Task: estimate the r2SCAN with HSE06's shift result for melt-quenched amorphous Ge0.5Se0.5 (remark: a learned potential made the glass).
Answer: refractive index at 1550 nm 3.553

Task: estimate the r2SCAN with HSE06's shift result for melt-quenched amorphous In0.18Ge0.23Te0.07Se0.52 (remark: a learned potential made the glass).
Answer: refractive index at 1550 nm 3.037

Task: estimate the r2SCAN with HSE06's shift result for amorphous Sb37Ge6Te57 (remark: a learned potential made the glass).
Answer: refractive index at 1550 nm 4.982

Task: estimate the r2SCAN with HSE06's shift result for amorphous As50Sn15Te35 (remark: a learned potential made the glass).
Answer: refractive index at 1550 nm 4.717

Task: estimate the r2SCAN with HSE06's shift result for melt-quenched amorphous Ge0.19As0.24Sb0.11Se0.46 (remark: a learned potential made the glass).
Answer: refractive index at 1550 nm 3.148

Q: What does r2SCAN with HSE06's shift give for melt-quenched amorphous Ge0.5As0.14Te0.26Se0.1 (remark: a learned potential made the glass)?
A: The refractive index at 1550 nm is 4.623.

Q: What does r2SCAN with HSE06's shift give for melt-quenched amorphous As0.28Sb0.32S0.4 (remark: a learned potential made the glass)?
A: The refractive index at 1550 nm is 3.320.